formula  symmetry  method  result
trigonal Al2GaPSb2  P3m1  MVS  mean electron mass 0.14 electron masses
trigonal RuW2Si3  P3  r2SCAN  density 10.99 g/cm³; energy above competing phases 62 meV/atom; cohesive energy 6.35 eV/atom; states at Fermi level 0.44 per eV per atom